Calculated properties

We ran HSE06 on Ac2ZnO4 (P42/ncm) and found that its magnetic moment is 0.00 μB/formula unit. When CoRu2Au (P4/mmm) is calculated with LDA (remark: doubtful; another spin order may be lower), the net moment is 0.77 μB/formula unit.